crystal	space group	theory	result
Sc2TiSiO7	No. 8	rigid-ion Morse (force field)	cell volume 274.6 Å³; number of atoms in the cell 22
SrZn2As2	No. 164	PBEsol	cell volume (5 atoms) 109.3 Å³